DFT results

When Fd-3m C(100) on Pbam PbZrO3(001) is calculated with r2SCAN+rVV10, the shortest distance across is 1.44 Å.

We ran r2SCAN+rVV10 on Y₃Al₅O₁₂(100) with an YSb(100) overlayer and found that its shortest distance across is 2.09 Å and its interface dipole is 0.821 eV.

We ran r2SCAN+rVV10 on rhombohedral Al₂O₃(01-12) with a Cu(110) overlayer and found that its shortest distance across is 1.97 Å and its interface dipole is 0.789 eV.

When trigonal Pr₂O₃(0001) with a Ti(0001) overlayer is calculated with r2SCAN+rVV10, the shortest distance across is 1.96 Å and the interface dipole is 2.51 eV.

When Ba₃Nb₂O₈(0001) with a Cu(111) overlayer is calculated with r2SCAN+rVV10, the shortest distance across is 1.96 Å and the interface dipole is 2.13 eV.

When P3221 SiO2(01-11) on P-4m2 AlInP2(100) [zincblende (110)] is calculated with r2SCAN+rVV10, the shortest distance across is 1.68 Å.

When ZnSe(110) with a trigonal SiO₂(10-10) overlayer is calculated with r2SCAN+rVV10, the shortest distance across is 1.83 Å.

When Fm-3m LaS(100) on F-43m ZnSe(110) is calculated with r2SCAN+rVV10, the shortest distance across is 2.96 Å and the interface dipole is -2.51 eV.

We ran r2SCAN+rVV10 on SnO(001) with a LaMg(100) overlayer and found that its shortest distance across is 3.56 Å and its interface dipole is -1.36 eV.

When CaF₂(111) with a cubic La(111) overlayer, coincidence cell 2 is calculated with r2SCAN+rVV10, the shortest distance across is 2.51 Å and the interface dipole is 1.43 eV.

When Cu₂HgSiS₄(010) with a LaGa₂(0001) overlayer is calculated with r2SCAN+rVV10, the shortest distance across is 2.71 Å and the interface dipole is -1.53 eV.

When AlP(100) with a ZnGeP₂(100) overlayer, coincidence cell 2 is calculated with r2SCAN+rVV10, the shortest distance across is 2.31 Å.